{"formula": "monoclinic ordered Na0.5Li1.5SrO2", "sg": "Cm", "xc": "B3PW91", "remark": "doubtful: it includes the strain energy of another functional's geometry", "energy of mixing from Na2SrO2 and Li2SrO2 in the P-3m1 structure [meV/atom]": 21.55}